| crystal | symmetry | theory | undoped conductivity over relaxation time (300 K) [×10¹⁸ per Ω m s] | undoped conductivity over relaxation time (600 K) [×10¹⁸ per Ω m s] | undoped conductivity over relaxation time (900 K) [×10¹⁸ per Ω m s] |
|---|---|---|---|---|---|
| Bi2TeI | #166 | HSE06 with spin–orbit coupling | 8.7 | 12 | 15 |